First-principles data

## Li₅NIBr (No. 44)
r²SCAN results
ΔEf: -1.0 eV atom⁻¹

## KLiTe (No. 129), mobile electrons
r2SCAN with spin–orbit coupling results
peak thermoelectric power factor per relaxation time at 300 K for a thermopower magnitude of 100 μV/K or more: 2.1 ×10¹⁰ W/(m K² s)
peak thermoelectric power factor per relaxation time at 600 K for a thermopower magnitude of 100 μV/K or more: 5.8 ×10¹⁰ W/(m K² s)

## CoO₂ (No. 12)
HSE results
theoretical bandgap: 2.2 eV

## Ca3Fe2W2O12 (Pm)
r2SCAN+U results
conduction-band effective mass: 2.30 m_0

## Ca₈AuP₅ (No. 82)
r²SCAN results
hull distance: 0.0 meV per atom
E_coh: 3.92 eV atom⁻¹
density: 3.31 g/cm3
spin-orbit-corrected formation energy per atom: -1.273 eV atom⁻¹

## α-Al₂O₃ (No. 167), Si-Ge pair (Si_Al–Ge_Al)
PBE0 results
(0/2+) transition level above the valence band: 5.49 eV
(2-/0) transition level above the valence band: 7.05 eV

## BaSn₃S₆ (No. 11)
r2SCAN+rVV10 results
electron density-of-states effective mass: 0.89 m_0
conduction-band effective DOS at 300 K: 2.1e+19 cm^-3
energy separation between the two lowest conduction bands: 0.17 eV
valence-band hole effective mass: 2.4 m_0
hole density-of-states effective mass: 5.2 m_0
valence band effective density of states Nv at 300 K: 3e+20 cm^-3

## Cu₂HgGeSeS₃ (No. 8), 300 K
r²SCAN results
lattice thermal conductivity κL: 1.5 W m⁻¹ K⁻¹
lattice contribution to thermal conductivity in the isotopically pure limit: 1.5 W m⁻¹ K⁻¹
lattice thermal conductivity at a grain size of 100 nm: 0.97 W m⁻¹ K⁻¹
thermal diffusivity of the lattice: 0.83 mm²/s
isochoric heat capacity per unit volume: 1.85 MJ/(m³ K)
specific-heat-weighted anharmonic phonon linewidth in percent of frequency: 3.7

## MnB₂O₄ (No. 15)
r2SCAN+U results
conduction-band effective mass: 11.00 m_0

## SrYNpO₆ (No. 163)
r2SCAN shifted to the HSE06 gap with spin–orbit coupling results
long-wavelength refractive index: 1.98
ε∞: 3.91
refractive index n (λ = 589 nm): 2.05
Δn (long-wavelength limit): 0.146
Δn(589 nm): 0.162
Abbe number: 17

## Y₃Zr₄ (No. 176)
r²SCAN results
EFG Vzz (Y): 8.14 ×10²¹ V/m²
EFG asymmetry parameter η at the Y site: 0.10

## Ag2Cu3 (P42/m), Cd substituting for Cu (next to 6 Ag and 6 Cu), 1 in 18
r²SCAN results
D(E) averaged from about 0.4 eV below to about 0.4 eV above EF: 0.276 states/eV per atom